Calculations on Ir3PtSi4 (P4/mmm) with PET-OMAD-S (machine-learned potential) yield a cell volume (8 atoms) of 106.7 Å³.